r2SCAN+rVV10 with HSE06 band edges run on In2AlSb3 in I-4m2, aluminum-site magnesium, in the growth that favours it most finished: formation energy with Fermi level in mid gap = 0.15 eV
r2SCAN with HSE06 band edges run on MgZnO2 in P3m1, F on O's site, site 1a at 0 0 0.61, in the growth that favours it most finished: formation energy with Fermi level in mid gap = -0.17 eV
r2SCAN+rVV10 with HSE06 band edges run on ScSiSe3 in R-3, selenium-site bromine, in the growth that favours it most finished: formation energy with Fermi level in mid gap = 0.58 eV
r2SCAN+rVV10 with HSE06 band edges run on trigonal antimony(III) iodide, antimony-site tin, in equilibrium with the phases into which the crystal would decompose finished: formation energy with Fermi level in mid gap = 0.03 eV
r2SCAN with HSE06 band edges run on alpha-rhombohedral elemental boron, substitutional aluminum impurity, site 18h at 0.14 0.86 0.14, in the growth that favours it most finished: formation energy with Fermi level in mid gap = 2.11 eV
r2SCAN+rVV10 with HSE06 band edges run on CdS (cadmium(II) sulfide) in P63mc, sulfur-site oxygen, site 2b at 1/3 2/3 0.44, in the growth that favours it most finished: formation energy with Fermi level in mid gap = 0.51 eV
r2SCAN with HSE06 band edges run on MgZrIrIn in F-43m, indium vacancy defect, in the growth that favours it most finished: formation energy with Fermi level in mid gap = 0.38 eV
r2SCAN with HSE06 band edges run on ordered Cu3Ta0.5Nb0.5Se4 in F-43m, copper on the tantalum site, in the growth that favours it most finished: formation energy with Fermi level in mid gap = 1.07 eV
r2SCAN with HSE06 band edges run on AgBiS2 (silver bismuth disulfide) in R-3m, interstitial sulfur, in the growth that favours it most finished: formation energy with Fermi level in mid gap = 1.03 eV
r2SCAN with HSE06 band edges run on ordered Cd0.2Zn0.8Se0.8S0.2 in Imm2, interstitial hydrogen, in the growth that favours it most finished: formation energy with Fermi level in mid gap = 1.73 eV
r2SCAN with HSE06 band edges run on ErBi2O4Cl in P4/mmm, interstitial hydrogen, in the growth that favours it most finished: formation energy with Fermi level in mid gap = 0.25 eV